When Ta2RuPt (Cmmm) ([001] axis strained uniaxially by -0.8%) is calculated with r²SCAN, the longest distance from Pt to its first shell of neighbours is 2.914 Å and the mean transverse strain is 0.291 %.

When Pt3TeSe3S2 (Cm) ((010) plane strained biaxially by -3%) is calculated with GGA-PBEsol, the longest distance from Pt to its first shell of neighbours is 2.616 Å and the strain normal to the (010) plane is 1.592 %.